{"compound": "Mn2MgCa2O2N2", "space_group": "I4/mmm", "method": "r²SCANh", "band gap by r2SCANh [eV]": 1.88, "excess of the least direct gap over the band gap by r2SCANh [eV]": 0.17}